DFT results

- Ti3BC3 in P4/mmm, #123, constrained to the Sc3BC3 lattice: DFT-PBEsol phonon-limited resistivity at 300 K 58 μΩ cm
- HoRhGe2 in Immm, #71: DFT-r2SCAN phonon-limited resistivity at 300 K 37 μΩ cm
- TiNbC2 in P4/mmm, #123: DFT-r2SCAN phonon-limited resistivity at 300 K 18 μΩ cm
- LiTbCu2P2 in P-3m1, #164: DFT-r2SCAN phonon-limited resistivity at 300 K 37 μΩ cm
- ZrTa2Al4 in I4/mmm, #139: DFT-r2SCAN phonon-limited resistivity at 300 K 38 μΩ cm
- Sr3Ir4Sn4 in I-43m, #217: PBEsol + spin-orbit coupling phonon-limited resistivity at 300 K 140 μΩ cm
- WGe2 in Pnma: PBEsol + spin-orbit coupling phonon-limited resistivity at 300 K 47 μΩ cm